Calculated properties

DFT (r2SCAN) run on Hf5CN4 (space group I4/m) finished: shear modulus = 179 GPa, Young's modulus = 441 GPa, Poisson ratio = 0.23, density = 13.5 g/cm³, hydrostatic bulk modulus = 274 GPa, universal anisotropy index = 0.20